AMSET (r2SCAN's bands fitted to HSE06's, with spin-orbit coupling) gives RbKPtTe2 (space group Imm2) (temperature: 300, bands: hse06, carriers: holes, doping: 19) an AMSET hole mobility along the second-best axis at 300 K of 11 cm²/(V s), a POP share of the total hole scattering rate at 300 K (pure crystal) of 98 %, an inverse hole lifetime due to polar phonons in the impurity-free crystal at 300 K of 135.3 per ps, an electrical conductivity σ computed with AMSET for 10¹⁹ cm⁻³ hole doping at 300 K of 52 S/cm, a p-type Seebeck coefficient S (10¹⁹ cm⁻³, 300 K, AMSET) of 318 μV K⁻¹ and a p-type PF_max (AMSET, best axis, 300 K) of 28.3 μW/(cm K²).